DFT results

formula, symmetry, functional, remark, result
Si4CSn3, Pm, DFT (PBEsol), -, unit cell volume (8 atoms) 172.9 Å³
AsF4O4Sb3, "P1, No. 1", r²SCAN+D3(BJ), doubtful: it relaxed to a cell whose proportions differ from the given one's by over 8%, cell volume 199.2 Å³; number of atoms in the cell 12